First-principles data

BaDyFe₄O₇ [P1, No. 1] was studied in r2SCAN+U+rVV10 (remark: 4f moments left out; the magnetic order is undecided), where its total magnetic moment per formula unit equals 1.00 μB. Within revTPSS, Sr2FeNbO6 [Fm-3m] (remark: not the ground state) is found to have a total magnetic moment per formula unit of 5.00 μB. Within r2SCAN meta-GGA, Tl7Pb5 [Pmm2] is found to have a total magnetic moment per formula unit of 0.00 μB. Within r2SCAN+rVV10, KSnF₃ [Pnma, No. 62] is found to have a total magnetic moment per formula unit of 0.00 μB. Within r2SCAN meta-GGA, hexagonal Laves phase GdRu₂ is found to have a total magnetic moment per formula unit of 6.2 μB. Within r2SCAN meta-GGA, Dy3Co3Cu [Cmcm] (remark: 4f moments left out) is found to have a total magnetic moment per formula unit of 0.00 μB. YAuPb [F-43m] was studied in r2SCAN+rVV10, where its total magnetic moment per formula unit equals 0.00 μB. BeSrCaFeO6 [F-43m] was studied in GGA-PBEsol (remark: another spin order may be lower), where its total magnetic moment per formula unit equals 4.00 μB. Cu2In2Te3S [C2] was studied in r2SCAN+rVV10, where its total magnetic moment per formula unit equals 0.00 μB. Within r2SCAN+rVV10, NbS₂I₂ [P-1, No. 2] is found to have a total magnetic moment per formula unit of 0.00 μB. Within r2SCAN+U, SrNi₂(PO₄)₂·2H₂O [C2/m, No. 12] is found to have a total magnetic moment per formula unit of 0.00 μB. NaLi₃V₂F₁₂ [P1, No. 1] was studied in r2SCAN meta-GGA (remark: another spin order may be lower), where its total magnetic moment per formula unit equals 2.00 μB. Zr₃Se₂ [I4/mmm, No. 139] was studied in r2SCAN+rVV10, where its total magnetic moment per formula unit equals 0.00 μB. Within HSE06 hybrid DFT, CaMg₄SnBi₂ [Amm2, No. 38] is found to have a total magnetic moment per formula unit of 0.00 μB. Within HSE06 hybrid DFT, Sr₅AgAs₃ [P6₃/mcm, No. 193] is found to have a total magnetic moment per formula unit of 0.00 μB. U2AsP [R-3m] was studied in GGA-PBE, where its total magnetic moment per formula unit equals 0.00 μB. Ti₂Co [Fd-3m, No. 227] was studied in r2SCAN meta-GGA, where its total magnetic moment per formula unit equals 0.00 μB. Within r2SCAN meta-GGA, CoAgCuPd [P3m1, No. 156] (remark: another spin order may be lower) is found to have a total magnetic moment per formula unit of 2.14 μB. NdCuSb₂ [P4/nmm, No. 129] was studied in r2SCAN meta-GGA (remark: 4f moments left out), where its total magnetic moment per formula unit equals 0.00 μB. AuGaSiO5 [P21/c] was studied in r2SCAN+rVV10, where its total magnetic moment per formula unit equals 0.00 μB. Zr₃GeAs₅ [Pm, No. 6] was studied in r2SCAN meta-GGA, where its total magnetic moment per formula unit equals 0.00 μB. NiVBiO6 [Cc] was studied in HSE06 hybrid DFT (remark: another spin order may be lower), where its total magnetic moment per formula unit equals 2.00 μB. CsCu2S2 [P4/mbm] was studied in r2SCAN+rVV10, where its total magnetic moment per formula unit equals 0.00 μB. NpIr₂Si₂ [P4/nmm, No. 129] was studied in MS-PBEl (remark: not the ground state), where its total magnetic moment per formula unit equals 3.63 μB. Pa₂GeS [I4₁/amd, No. 141] was studied in r2SCAN meta-GGA, where its total magnetic moment per formula unit equals 0.00 μB. Bi2O3 [I213] was studied in HSE06 hybrid DFT, where its total magnetic moment per formula unit equals 0.00 μB. RbTiSSe [Pmm2] was studied in HSE06 hybrid DFT (remark: another spin order may be lower), where its total magnetic moment per formula unit equals 1.0 μB. Within r2SCAN meta-GGA, TaW₃IrC₄ [P6₃mc, No. 186] is found to have a total magnetic moment per formula unit of 0.00 μB. MgHfS2 [P63/mmc] was studied in r2SCAN meta-GGA, where its total magnetic moment per formula unit equals 0.00 μB. Gd₆CoTe₂ [P-62m, No. 189] was studied in GGA-PBEsol, where its total magnetic moment per formula unit equals 44.58 μB. CuInP2S6 [Cc] was studied in GGA-PBE, where its total magnetic moment per formula unit equals 0.00 μB. IrCo₂NiGa₄ [R-3m, No. 166] was studied in r2SCAN meta-GGA (remark: other calculations of this phase find no net moment), where its total magnetic moment per formula unit equals 2.13 μB.